DFT results

Calculations on ZrU2Rb2S6 (C2/m, #12) with r²SCAN+rVV10 yield an electrons per atom (filled shells, S 3p) of 4.7 and a band centre from the Fermi level (filled shells, S 3p) of -3.85 eV. With DFT-r2SCAN, we obtain for CaB2C6 (Fmm2, #42) an electrons per atom (filled shells, B 2p) of 2.2, a band centre from the valence band top (filled shells, B 2p) of -4.88 eV, an electrons per atom (filled shells, C 2p) of 3.2 and a band centre from the valence band top (filled shells, C 2p) of -5.37 eV.